Computed values

compound & space group & theory & result \\
\hline
orthorhombic lanthanum zinc sulfide (La$_{2}$ZnS$_{4}$) & Pnma, #62 & r²SCAN+rVV10 & shear modulus 18.9 GPa; Young's modulus 51.3 GPa; Poisson ratio 0.36; density 4.11 g/cm³; hydrostatic bulk modulus 59.1 GPa; universal anisotropy index 0.26 \\
Yb(OH)2Cl & Pnma & r²SCAN+rVV10 & energy above hull 0.0 meV/atom; cohesive energy 4.48 eV/atom; density 5.95 g/cm³; formation energy with spin-orbit coupling -2.178 eV/atom \\
rhombohedral nickel arsenide (Ni$_{2}$As$_{3}$) & R-3c, #167 & r²SCAN & states at the Fermi level 0.46 per eV per atom \\
monoclinic Y$_{4}$GaSe$_{2}$S & P2/m, #10 & r²SCAN & reflectance (450 nm) 30 %; reflectance (550 nm) 33 %; reflectance (633 nm) 39 %; reflectance (650 nm) 39 % \\